DFT results

At the MACE-MPA-0 (machine-learned potential) level, Tl2PBi (space group I-42d) shows a unit cell volume (16 atoms) of 547.3 Å³ and a volume per atom of 34.21 Å³.
At the DFT-r2SCAN level, Pd3Ga2O9 (space group C2/m) shows a unit cell volume of 761.6 Å³ and a number of formula units Z of 4.
According to MACE-MPA-0 (machine-learned potential), Sc4SnC2Sb (space group P-6m2) has a unit cell volume of 146.1 Å³ and a number of formula units Z of 1.
According to SevenNet-0+D3(BJ) (machine-learned potential), CdZnTe2 (space group Cm) has a unit cell volume of 499.8 Å³ and a number of formula units Z of 4.
According to DFT-r2SCAN, Cr4TiSe8 (space group P-3m1) has a unit cell volume of 270.4 Å³, a number of formula units Z of 1 and a volume per atom of 20.80 Å³.
At the rVV10 level, ZrReS2Te2 (space group P3m1) shows a unit cell volume of 147.3 Å³ and a number of atoms in the cell of 6.
At the DFT-r2SCAN level, stannite Cu2HgSnS4 shows a unit cell volume (16 atoms) of 341.3 Å³.
At the DFT-HSE06 level, pseudobrookite Sc2TiO5 shows a unit cell volume (32 atoms) of 397.2 Å³.
At the DFT-HSE06 level, ZrIrCuIn (space group F-43m) shows a unit cell volume of 270.9 Å³ and a number of formula units Z of 4.
At the HSE06+D3(BJ) level, W2Re2S7Se (space group P3m1) shows a unit cell volume of 200.6 Å³ and a number of atoms in the cell of 12.
At the rev-vdW-DF2 level, ZrSnS4 (space group P2/m) shows a unit cell volume of 137.5 Å³ and a number of atoms in the cell of 6.
At the vdW-DF2 level, Ru2IrNi (space group P-6m2) shows a unit cell volume of 58.03 Å³ and a number of atoms in the cell of 4.